ZnIn4P4S (R3m, No. 160) by r2SCAN with spin–orbit coupling (remark: The undoped crystal's own electrons and holes change the coefficient by 10 μV/K or more up to 10¹⁸ per cm³ at 900 K, and the second set's often at heavier doping and lower temperature too. Those values hang on the gap, and on giving electrons and holes the same relaxation time. r2SCAN usually makes a gap too narrow. HSE06 gives these bands a gap of 1.36 eV) => 600 K thermoelectric power (TEP) without doping -614 μV/K, 900 K thermoelectric power (TEP) without doping -404 μV/K
hafnium zirconium nitride HfZr2N4 (Cmcm, No. 63) by HSE06 with spin–orbit coupling => 600 K thermoelectric power (TEP) without doping -164 μV/K, 900 K thermoelectric power (TEP) without doping -111 μV/K
palladium platinum sulfide PdPtS2 (Pmmm, No. 47) by HSE06 with spin–orbit coupling => 600 K thermoelectric power (TEP) without doping -214 μV/K, 900 K thermoelectric power (TEP) without doping -138 μV/K
AgInSeS (I212121, No. 24) by r2SCAN with spin–orbit coupling (remark: The undoped crystal's own electrons and holes change the coefficient by 10 μV/K or more up to 10¹⁸ per cm³ at 600 K and up to 10¹⁹ at 900 K, and the second set's often at heavier doping and lower temperature too. Those values, of which some even have their sign reversed, hang on the gap, and on giving electrons and holes the same relaxation time. r2SCAN usually makes a gap too narrow. HSE06 gives these bands a gap of 1.23 eV) => 600 K thermoelectric power (TEP) without doping -424 μV/K, 900 K thermoelectric power (TEP) without doping -292 μV/K
silver scandium zirconium sulfide Ag2Sc2ZrS6 (P-31m, No. 162) by HSE06 with spin–orbit coupling => 900 K thermoelectric power (TEP) without doping 158 μV/K
chalcopyrite LiInTe2 (I-42d) by r2SCAN with spin–orbit coupling => Sa (undoped, 900 K) -151 μV/K, intrinsic Seebeck coefficient along the c axis at 900 K 334 μV/K
calcium zirconium nitride CaZrN2 (R-3m, No. 166) by HSE06 with spin–orbit coupling => 900 K thermoelectric power (TEP) without doping -289 μV/K
YIrGe2 (Immm) by HSE06 with spin–orbit coupling => intrinsic Seebeck coefficient along the c axis at 300 K -18 μV/K, intrinsic Seebeck coefficient along the c axis at 600 K -25 μV/K, intrinsic Seebeck coefficient along the c axis at 900 K -29 μV/K
BaCdPF (P4/nmm, No. 129) by HSE06 with spin–orbit coupling => 900 K thermoelectric power (TEP) without doping -367 μV/K
barium platinum oxide Ba2Pt3O8 (C2/m, No. 12) by r2SCAN with spin–orbit coupling (remark: The undoped crystal's own electrons and holes change the coefficient by 10 μV/K or more up to 10¹⁸ per cm³ at 900 K, and the second set's often at heavier doping and lower temperature too. Those values hang on the gap, and on giving electrons and holes the same relaxation time. r2SCAN usually makes a gap too narrow. HSE06 gives these bands a gap of 2.56 eV) => 600 K thermoelectric power (TEP) without doping 378 μV/K, 900 K thermoelectric power (TEP) without doping 303 μV/K
barium zinc bismuth arsenide Ba2ZnBiAs (P21/m, No. 11) by r2SCAN with spin–orbit coupling (remark: The undoped crystal's own electrons and holes change the coefficient by 10 μV/K or more up to 10¹⁸ per cm³ at 600 K and up to 10¹⁹ at 900 K, and the second set's often at heavier doping and lower temperature too. Those values hang on the gap, and on giving electrons and holes the same relaxation time. r2SCAN usually makes a gap too narrow. HSE06 gives these bands a gap of 0.57 eV) => thermoelectric power of the undoped crystal along its lowest-resistivity direction at 300 K 406 μV/K, thermoelectric power of the undoped crystal along its lowest-resistivity direction at 600 K 214 μV/K, thermoelectric power of the undoped crystal along its lowest-resistivity direction at 900 K 138 μV/K, zero-doping Seebeck coefficient at 600 K in the second most conductive principal direction -48 μV/K, zero-doping Seebeck coefficient at 900 K in the second most conductive principal direction -22 μV/K
magnesium titanium iridium boride Mg2TiIr5B2 (P4/mbm, No. 127) by r2SCAN with spin–orbit coupling (remark: The undoped crystal's own electrons and holes change the coefficient by 10 μV/K or more up to 10²¹ per cm³ at 300 K, up to 10²¹ at 600 K and up to 10²¹ at 900 K, and the second set's often at heavier doping and lower temperature too. Those values hang on the overlap, and on giving electrons and holes the same relaxation time. r2SCAN can close a real gap) => Sa (undoped, 300 K) 0 μV/K, Sa (undoped, 600 K) 1 μV/K, Sa (undoped, 900 K) 3 μV/K, intrinsic Seebeck coefficient along the c axis at 300 K 10 μV/K, intrinsic Seebeck coefficient along the c axis at 600 K 17 μV/K, intrinsic Seebeck coefficient along the c axis at 900 K 26 μV/K